With PBEsol+DMFT, we obtain for TiPS (#71) a Sommerfeld constant of 0.927 mJ/(mol K²).
With PBEsol+DMFT, we obtain for Ti5S2Se4Te4 (#156) a Sommerfeld constant of 15.52 mJ/(mol K²).
Calculations on VMoW2Te8 (#156) with PBEsol+DMFT yield a Sommerfeld constant of 20.72 mJ/(mol K²).
With PBEsol+DMFT, we obtain for MoWTa2N4 (#156) (pressure: 8 GPa) a Sommerfeld constant of 5.800 mJ/(mol K²).
Calculations on Al3IrNbTa (#186) with PBEsol+DMFT yield a Sommerfeld constant of 9.528 mJ/(mol K²).
Calculations on Fe8P2Sb5As (#8) with PBEsol+DMFT yield a Sommerfeld constant of 109.97 mJ/(mol K²).
Calculations on Fe3Mo (#221) with PBEsol+DMFT yield a Sommerfeld constant of 24.996 mJ/(mol K²).
With PBEsol+DMFT, we obtain for CuRhO3 (#12) a Sommerfeld constant of 16.610 mJ/(mol K²).
With PBEsol+DMFT, we obtain for In3CdRh2 (#69) a Sommerfeld constant of 7.500 mJ/(mol K²).
Calculations on HNiTe2 (#31) with PBEsol+DMFT yield a Sommerfeld constant of 3.168 mJ/(mol K²).
With PBEsol+DMFT, we obtain for NiPt (#166) a Sommerfeld constant of 24.10 mJ/(mol K²). In the lab, Pt0.5Ni0.5 (alloy, disordered fcc, Fm-3m) shows a Sommerfeld coefficient of 12.81 mJ/(mol K²) (polycrystal, disordered, low-temperature specific heat).
With PBEsol+DMFT, we obtain for V2In (I4/mmm) a Sommerfeld constant of 6.882 mJ/(mol K²).